r2SCAN+rVV10 predicts that RhV3Te8 [#12] has an energy of exfoliation of 21.7 meV/Å², an exfoliation energy E_exf of 83 meV atom⁻¹, an electrostatic potential step across the monolayer of 0.01 eV, an overall nucleus-to-nucleus thickness of the 2D sheet of 3.75 Å and a bulk interlayer spacing of 6.75 Å. PBEsol predicts that V3Nb3Pt2 [#155] has a V/N of 15.2 Å^3/atom. r2SCAN+rVV10 gives In4Se5S [#12] a partial DOS of In 5s states at EF per eV and In atom of 0.00, a partial DOS of In 5p states at EF per eV and In atom of 0.00, a partial DOS of Se 4p states at EF per eV and Se atom of 0.016 and a partial DOS of S 3p states at EF per eV and S atom of 0.001. r2SCAN gives Cd4OS3 [#31] an average on-site harmonic force constant for cadmium of 104 N/m, an average on-site harmonic force constant for oxygen of 147 N/m and an average on-site harmonic force constant for sulfur of 123 N/m. r2SCAN+rVV10 predicts that C28H22Cl2CuN6O2S2 [#2] has a local magnetic moment on Cu of 0.60 Bohr magnetons and a local magnetic moment on Cl of 0.10 Bohr magnetons. r2SCAN+rVV10 gives Sn2SiO4 [#3] a ρ_calc of 5.13 g cm⁻³, a formation energy with respect to competing phases of 38 meV atom⁻¹ and an E_coh per atom of 5.41 eV/atom. r2SCAN predicts that V6CrRu [#200] has a Vzz at the V nucleus of 4.38 ×10²¹ V/m², a (Vxx − Vyy)/Vzz at the V site of 0.20, a V quadrupolar coupling constant CQ (absolute value) of 5.50 MHz, a highest pure quadrupole resonance frequency of vanadium of 1.17 MHz, a Vzz at the Cr nucleus of 0.15 ×10²¹ V/m² and a (Vxx − Vyy)/Vzz at the Cr site of 0.17. GW (G0W0 from HSE06) gives InGa2BP4 [#160] a calculated energy band gap of 1.09 eV. r2SCAN gives Au3Al on amorphous Al2O3 (remark: a learned potential made the glass; this method failed a lab check: effective work function on HfO₂) an effective work function (EWF) of 4.346 eV. r2SCAN predicts that the (110) surface of In3Al5O12 [Ia-3d] (ending in half a plane of Al over O, from the bulk band edges) has a surface ionization potential (IP) of 7.62 eV. HISS predicts that ScCuAl4Ge2 [#166] (under +3.6% shear between [0001] and [11-20]) has a mean density of states in a window of roughly ±0.2 eV centred on EF of 0.140 states/eV per atom, an elastic strain energy of 4.681 meV atom⁻¹ and a tangential stress of 2.335 GPa. r2SCAN gives Sr2Au6ZnSn [#12] a ρ × λ (worst axis) of 36.9 ×10⁻¹⁶ Ω m². r2SCAN predicts that LaScRuGe2 [I-4m2] has a volume-normalized absorption cross section of a small nanosphere in water (400–700 nm) of 13 μm²/μm³ and a volume-normalized absorption cross section of a small nanosphere in water (700–1350 nm) of 4.8 μm²/μm³. r2SCAN+rVV10 gives BaAsF [#63] (calculated at 300 K) a frequency ω at which the normalized cumulative κL reaches 50% of 56 cm⁻¹ and a frequency ω at which the normalized cumulative κL reaches 90% of 101 cm⁻¹. r2SCAN+U and HSE06 gives BaVF5 [P212121] a frequency of the most intense IR-active phonon of 519 cm⁻¹, an IIR of the strongest band of 495 km/mol, a combined IR intensity of all vibrational modes of 2018 km/mol and a highest LO frequency of the IR-active modes of 635 cm⁻¹. PBE0 predicts that Hg3STe2 [#8] has a calculated largest gap near EF of 0.733 eV and a calculated HOMO-LUMO energy gap ΔEHL of 0.733 eV.